* CaPbSe2 (space group P4/mmm): DFT (r2SCAN) volume of the unit cell 112.1 Å³, number of atoms in the cell 4
* GeSi3O8 (space group P3): rigid-ion Morse (force field) volume of the unit cell (12 atoms) 211.3 Å³
* Ta3Bi5 (space group P4/mmm): r²SCAN+rVV10 volume of the unit cell 427.7 Å³, number of formula units Z 2
* Ni6InSnBiSb (space group Pmm2): DFT (PBE) volume of the unit cell 162.6 Å³, number of formula units Z 1
* Sr2HgN (space group P-3m1): r²SCAN+rVV10 volume of the unit cell (Z = 1) 100.5 Å³, volume per atom 25.12 Å³
* mercurous sulphate (Hg2SO4) (space group P2/c): vdW-DF2 volume of the unit cell (Z = 2) 253.1 Å³
* La2YSc (space group Pmmm): DFT (r2SCAN) volume of the unit cell 131.7 Å³, number of atoms in the cell 4
* Al3P2Sb (space group Immm): DFT (r2SCAN) volume of the unit cell 222.6 Å³, number of formula units Z 2, volume per atom 18.55 Å³
* Ag2Al (space group Pmmn): DFT (r2SCAN) volume of the unit cell 100.0 Å³, number of formula units Z 2
* RuPtNiAl3 (space group P4mm): MACE-MPA-0 (machine-learned potential) volume of the unit cell 80.30 Å³, number of formula units Z 1, volume per atom 13.38 Å³
* La3P2Te (space group P-3m1): DFT (r2SCAN) volume of the unit cell (6 atoms) 179.2 Å³, volume per atom 29.86 Å³
* LaMoN3 (space group C2/c): DFT (r2SCAN) volume of the unit cell 653.6 Å³, number of formula units Z 8
* Ti4TaAl5 (space group P4/mmm): DFT (r2SCAN) volume of the unit cell (10 atoms) 161.6 Å³
* Ga2As2H2ICl (space group Pm): HSE06+D3 volume of the unit cell 179.9 Å³, number of atoms in the cell 8
* SnCdZn2O4 (space group Pm): SCAN volume of the unit cell (8 atoms) 108.8 Å³
* Rb2Be2O3 (space group P21/c): r²SCAN+rVV10 volume of the unit cell (14 atoms) 244.3 Å³